Simulation summary

compound & space group & functional & modulus of the copper nuclear quadrupole coupling e²Qq/h [MHz] & highest pure quadrupole resonance frequency of copper [MHz] \\
\hline
tetragonal Ca$_{2}$Pt$_{3}$CuAs$_{4}$ & P-4m2 & r2SCAN & 0.352 & 0.176 \\